DFT results

HfSnMoO6 in P42nm was studied in HSE06, where its calculated minimum direct energy gap equals 1.90 eV.

monoclinic Zr4CSe5 in C2/m was studied in r2SCAN, where its worst-axis ρ_0λ equals 73.5 ×10⁻¹⁶ Ω m².

Within r2SCAN, orthorhombic Hg2K3 in Immm is found to have an unscreened Drude plasma frequency ħω_p of 3.21 eV, a minimum unscreened plasma energy over polarizations of 2.28 eV, a ħω of the lowest plasmon of 2.95 eV, an optical transparency window width ΔE above the plasmon of 0.43 eV, a plasmonic FOM (−Re ε/Im ε) at 633 nm of 2.8 and a solar absorptance of an opaque sample of 36 %.

orthorhombic AuPd3Ba4 in Pmm2 was studied in r2SCAN, where its mean Bader effective charge Q_B of Ba equals 1.17 e, its mean Bader effective charge Q_B of Pd equals -1.18 e and its mean Bader effective charge Q_B of Au equals -1.15 e.

Within r2SCAN, Zn2GaAl9 in P4/mmm is found to have a ratio of absorption cross-section to particle volume for a small sphere suspended in water at wavelengths of 400 to 700 nm of 3.0 μm²/μm³ and a ratio of absorption cross-section to particle volume for a small sphere suspended in water at wavelengths of 700 to 1350 nm of 1.1 μm²/μm³.

Within r2SCAN, As as a dilute alloying solute in A15 Mo3Ge (remark: it replaces Ge; with a chemical potential of -0.62 eV for the replaced atom) is found to have a heat of solution with respect to the pure elemental solute of -0.14 eV.

Chlorine substituting for oxygen in cubic SnBaO3 was studied in HSE06 (remark: further charges may be stable), where its (+/0) CTL above the VBM equals 2.51 eV and its (+/0) CTL below the CBM equals 0.00 eV.

Within r2SCAN, chalcopyrite CuBS2 is found to have a minimum B–S interatomic distance of 1.95 angstrom and a minimum Cu–S interatomic distance of 2.26 angstrom.

Within r2SCAN+rVV10 with HSE06 band edges, Fm-3m Ir2P(110) on P63mc AlN(11-20) (remark: this method failed a lab check: a barrier's change between two metals on one substrate) is found to have an n-SBH of 3.03 eV and a p-SBH of 2.61 eV.

tetragonal Ga24IrNb7 in P4/mmm was studied in r2SCAN, where its E_form equals -0.28 eV atom⁻¹.

Within PBEsol, Sn2Ge2SSe2Te in Pmm2 is found to have a frequency of the lowest Γ-point optical mode (negative values denote imaginary frequencies) of -130.1 cm^-1.

Within r2SCAN, tetragonal CrV2Ge in P42/mmc is found to have a highest spin moment in any atom-centred sphere of 1.82 μB.